| Formula | Space group | System | Method | Remark | Result |
|---|---|---|---|---|---|
| Ag3Br4 | I41/amd | - | r2SCAN+rVV10 | - | interband imaginary permittivity ε″ at 3 eV 0.60; interband imaginary permittivity ε″ at 5 eV 2.3 |
| GaHoRb2I6 | R-3 | - | r2SCAN+rVV10 | 4f levels left out | E_hull 57 meV atom⁻¹; crystal density 4.47 g/cc; DFT+SOC formation energy -1.360 eV atom⁻¹ |
| BaSr2O3 | P-3m1 | Ba vacancy | r2SCAN with HSE06 band edges | further charges may be stable | zero-phonon transition energy for electron capture by the q = -1 defect 3.11 eV; Franck–Condon shift for electron capture at charge -1 0.87 eV; avg. phonon energy (e⁻ capture at q = -1) 36 meV; lower-bound Huang-Rhys factor for capture of an electron by the defect with charge -1 24.5; classical NMP barrier (e⁻ capture, initial charge state -1) 1.43 eV; luminescence band maximum for radiative capture of an electron by the defect with charge -1 2.23 eV |
| Al3Mo4Sc2C3 | C2/c | - | r2SCAN | - | electronic density of states at the Fermi level N(EF) 0.60 per eV per atom |
| GaAgI2Br2 | P1 | - | r2SCAN+rVV10 | - | energy separation between the two highest valence bands 0.06 eV |
| ordered Sn0.25Ge0.75Pb2 | P3m1 | - | PBEsol | - | computed band gap 0.00 eV |
| SnIrNiLaP | P4/nmm | - | r2SCAN | - | electric field gradient (EFG) Vzz at lanthanum nuclei 2.94 ×10²¹ V/m²; EFG asymmetry parameter η at the La site 0.00; absolute value of the nuclear quadrupole coupling constant of lanthanum 14.7 MHz; highest La NQR frequency 3.14 MHz; electric field gradient (EFG) Vzz at nickel nuclei -1.64 ×10²¹ V/m²; EFG asymmetry parameter η at the Ni site 0.00 |
| SnLaF7 | P21 | - | HSE06 | - | computed minimum direct band gap 7.77 eV; computed band gap with SOC 7.77 eV; computed lowest direct bandgap including spin-orbit interaction 7.77 eV |
| K4OSe | P21/c | - | r2SCAN+rVV10 shifted to the HSE06 gap | - | RI (long-wavelength limit) 1.78; high-frequency dielectric constant 3.18; refractive index at 589 nm 1.87; long-wavelength refractive-index anisotropy 0.032; birefringence at a wavelength of 589 nm 0.044; energy at which direct absorption first reaches 1 per micrometre 2.65 eV |
| Fe3IrSi4 | R3 | neutral Fe-on-Ir antisite, 32-atom cell, from the pure elements | PBEsol | - | ΔEf -0.04 eV |
| Cu2GeSeS2 | Imm2 | - | r2SCAN | - | average on-site IFC (Cu) 66 N/m; average on-site IFC (Ge) 198 N/m; average on-site IFC (Se) 123 N/m; average on-site IFC (S) 159 N/m |
| InLiRb2F6 | Fm-3m | Ca_{Rb} defect, 1 of 8 replaced | r2SCAN | - | per-atom volume change ΔV/V0 2.301 % |
| Sc4SiC2Sb | P-6m2 | - | r2SCAN | - | interband imaginary permittivity ε″ at 0.5 eV 14; interband imaginary permittivity ε″ at 0.75 eV 12; interband imaginary permittivity ε″ at 1 eV 8.2; interband imaginary permittivity ε″ at 1.25 eV 17; interband imaginary permittivity ε″ at 1.5 eV 24; interband imaginary permittivity ε″ at 2 eV 15 |
| LaMo(PO4)2 | P-3m1 | - | r2SCAN+U | - | ⟨V_Bader⟩(La) 18.3 Å³; ⟨V_Bader⟩(Mo) 13.7 Å³; ⟨V_Bader⟩(P) 2.7 Å³; ⟨V_Bader⟩(O) 15.2 Å³ |
| IrRh2Mn | P4/mmm | - | r2SCAN | - | electric field gradient (EFG) Vzz at manganese nuclei -0.91 ×10²¹ V/m²; EFG asymmetry parameter η at the Mn site 0.00; absolute value of the nuclear quadrupole coupling constant of manganese 7.24 MHz; highest Mn NQR frequency 2.17 MHz |
| Ir6SrSiSb3 | P-6m2 | - | r2SCAN | - | electric field gradient (EFG) Vzz at strontium nuclei -1.79 ×10²¹ V/m²; EFG asymmetry parameter η at the Sr site 0.00; absolute value of the nuclear quadrupole coupling constant of strontium 13.2 MHz; highest Sr NQR frequency 2.20 MHz; electric field gradient (EFG) Vzz at silicon nuclei 0.63 ×10²¹ V/m²; EFG asymmetry parameter η at the Si site 0.00 |
| AuNaO2 | Cmcm | - | r2SCAN | - | atomic volume 14.6 Å^3/atom |
| cubic CdS (110)/As2Se3 (010) interface | - | - | r2SCAN+rVV10 | - | interface separation energy 0.37 J/m²; shortest distance across the interface 3.26 Å; interface dipole potential step ΔV 0.46 eV |
| GaIn3Ca3 | C2/m | - | r2SCAN | - | Fermi-level DOS projected onto Ca 3d orbitals (per eV per Ca atom) 0.32; Fermi-level DOS projected onto In 5s orbitals (per eV per In atom) 0.029; Fermi-level DOS projected onto In 5p orbitals (per eV per In atom) 0.47; Fermi-level DOS projected onto Ga 4s orbitals (per eV per Ga atom) 0.011; Fermi-level DOS projected onto Ga 4p orbitals (per eV per Ga atom) 0.30 |
| Y2MnO8As | I-4m2 | T = 600 K | r2SCAN+U | - | a-axis lattice thermal conductivity 4.3 W/(m K); κL,b 4.3 W/(m K); c-axis lattice thermal conductivity 6.6 W/(m K) |
| amorphous Zn0.57Zr0.27W0.1Ga0.06O1.5 | - | - | r2SCAN | a learned potential made the glass | static relative permittivity 17.533 |
| Si2N2O (100)/TiAl (101) interface | - | - | r2SCAN+rVV10 | an idealized interface; this method failed its lab check | static (relaxed-ion) inverse interfacial capacitance -2.3 m²/F; ΔEOT in the static (relaxed-ion) limit -0.8 Å |
| RbLi2BiBr3Cl3 | P1 | +0.5% biaxial strain in the (100) plane | PBEsol | without LO-TO splitting | ω_max(Γ) 280 cm^-1 |
| V6Sn2C | P-62m | - | r2SCAN | - | Fermi-level DOS projected onto V 3d orbitals (per eV per V atom) 0.56; Fermi-level DOS projected onto Sn 5s orbitals (per eV per Sn atom) 0.016; Fermi-level DOS projected onto Sn 5p orbitals (per eV per Sn atom) 0.14; Fermi-level DOS projected onto C 2p orbitals (per eV per C atom) 0.076 |
| BaScGa | P4/nmm | - | r2SCAN | - | elastic shear modulus 19.7 GPa; Young modulus 49.8 GPa; lateral contraction ratio ν 0.26; crystal density 4.52 g/cc; B 35.1 GPa; universal elastic anisotropy index 0.82 |
| Al3AuMg | I4mm | - | r2SCAN | - | elastic shear modulus 36.8 GPa; Young modulus 95.7 GPa; lateral contraction ratio ν 0.30; crystal density 5.36 g/cc; B 79.5 GPa; universal elastic anisotropy index 0.81 |
| MoFeBa2O6 | Immm | - | r2SCAN+U | - | density of states effective mass for electrons 1.6 m_e; NC (300 K) 5.2e+19 cm^-3; gap to the next-higher conduction band in the same spin channel 0.38 eV; effective mass of a hole (m*h) 3.4 m_e; valence band DOS mass 5.3 m_e; effective density of states in the valence band at 300 K 3.1e+20 cm^-3 |
| Sr4GeN4 | P21/c | - | r2SCAN | - | phonon free energy Fph(50 K) 49 meV atom⁻¹; phonon free energy Fph(100 K) 46 meV atom⁻¹; phonon free energy Fph(200 K) 32 meV atom⁻¹; phonon free energy Fph(298 K) 9 meV atom⁻¹; phonon free energy Fph(600 K) -101 meV atom⁻¹; phonon free energy Fph(1000 K) -304 meV atom⁻¹ |
| allabogdanite (Fe2P) | Pnma | - | r2SCAN | - | Fermi-level DOS projected onto Fe 3d orbitals (per eV per Fe atom) 0.30; Fermi-level DOS projected onto P 3p orbitals (per eV per P atom) 0.034 |
| Pt3Fe5 | I4/mmm | - | r2SCAN | - | atomic volume 13.6 Å^3/atom |
| CuLaTeS | P21/c | - | r2SCAN+SOC | The undoped crystal's own electrons and holes change the coefficient by 10 μV/K or more up to 10¹⁸ per cm³ at 600 K and up to 10¹⁹ at 900 K, and the second set's often at heavier doping and lower temperature too. Those values hang on the gap, and on giving electrons and holes the same relaxation time. r2SCAN usually makes a gap too narrow. HSE06 gives these bands a gap of 0.87 eV | intrinsic Seebeck coefficient along the least conductive principal axis at 300 K 495 uV/K; intrinsic Seebeck coefficient along the least conductive principal axis at 600 K 282 uV/K; intrinsic Seebeck coefficient along the least conductive principal axis at 900 K 199 uV/K |
| W4Sm2BaO16 | C2/c | - | HSE06 | - | atomic volume 14.4 Å^3/atom |